Calculated properties

LuOBr, sheet, two monolayers stacked with a 180° twist, bromine above oxygen by r²SCAN+D4 -> interlayer binding energy E_b of the two sheets 0.172 J/m²